DFT results

At the HSE06 + SOC level, valence-band holes in orthorhombic La2ScSbO7 (space group Imma) shows a S at carrier concentration 1e+18 cm⁻³ and T = 900 K of 750 μV K⁻¹, a S at carrier concentration 1e+19 cm⁻³ and T = 900 K of 552 μV K⁻¹, a S at carrier concentration 1e+20 cm⁻³ and T = 900 K of 356 μV K⁻¹ and a S at carrier concentration 1e+21 cm⁻³ and T = 900 K of 172 μV K⁻¹.
At the r2SCAN + SOC level, mobile electrons in hexagonal CsLi(NH2)2 (space group P6222) shows a S at carrier concentration 1e+18 cm⁻³ and T = 900 K of -542 μV K⁻¹, a S at carrier concentration 1e+19 cm⁻³ and T = 900 K of -345 μV K⁻¹ and a S at carrier concentration 1e+20 cm⁻³ and T = 900 K of -163 μV K⁻¹.
At the r2SCAN + SOC level, valence-band holes in tetragonal SrSiP2 (space group I-42d) shows a S at carrier concentration 1e+18 cm⁻³ and T = 900 K of 550 μV K⁻¹, a S at carrier concentration 1e+19 cm⁻³ and T = 900 K of 354 μV K⁻¹, a S at carrier concentration 1e+20 cm⁻³ and T = 900 K of 174 μV K⁻¹ and a S at carrier concentration 1e+21 cm⁻³ and T = 900 K of 78 μV K⁻¹.
At the HSE06 + SOC level, valence-band holes in orthorhombic Ag2MgScF7 (space group Imm2) (remark: The holes are so heavy that they may hop rather than move in bands, which the calculation assumes) shows a S at carrier concentration 1e+18 cm⁻³ and T = 900 K of 833 μV K⁻¹, a S at carrier concentration 1e+19 cm⁻³ and T = 900 K of 635 μV K⁻¹, a S at carrier concentration 1e+20 cm⁻³ and T = 900 K of 436 μV K⁻¹ and a S at carrier concentration 1e+21 cm⁻³ and T = 900 K of 234 μV K⁻¹.
At the r2SCAN + SOC level, valence-band holes in monoclinic KAu(SO4)2 (space group C2/c) (remark: The holes are so heavy that they may hop rather than move in bands, which the calculation assumes) shows a S at carrier concentration 1e+18 cm⁻³ and T = 900 K of 792 μV K⁻¹, a S at carrier concentration 1e+19 cm⁻³ and T = 900 K of 594 μV K⁻¹, a S at carrier concentration 1e+20 cm⁻³ and T = 900 K of 395 μV K⁻¹ and a S at carrier concentration 1e+21 cm⁻³ and T = 900 K of 191 μV K⁻¹.
According to HSE06 + SOC, holes in orthorhombic KCdF3 (space group Pnma) has a S at carrier concentration 1e+18 cm⁻³ and T = 900 K of 800 μV K⁻¹, a S at carrier concentration 1e+19 cm⁻³ and T = 900 K of 602 μV K⁻¹, a S at carrier concentration 1e+20 cm⁻³ and T = 900 K of 403 μV K⁻¹ and a S at carrier concentration 1e+21 cm⁻³ and T = 900 K of 204 μV K⁻¹.
At the HSE06 + SOC level, mobile electrons in wurtz-stannite Cu2ZnSiS4 shows a S at carrier concentration 1e+18 cm⁻³ and T = 900 K of -533 μV K⁻¹, a S at carrier concentration 1e+19 cm⁻³ and T = 900 K of -342 μV K⁻¹, a S at carrier concentration 1e+20 cm⁻³ and T = 900 K of -198 μV K⁻¹ and a S at carrier concentration 1e+21 cm⁻³ and T = 900 K of -111 μV K⁻¹.
At the r2SCAN + SOC level, electrons in tetragonal BaO2 (space group I4/mmm) shows a S at carrier concentration 1e+18 cm⁻³ and T = 900 K of -584 μV K⁻¹, a S at carrier concentration 1e+19 cm⁻³ and T = 900 K of -386 μV K⁻¹ and a S at carrier concentration 1e+20 cm⁻³ and T = 900 K of -197 μV K⁻¹.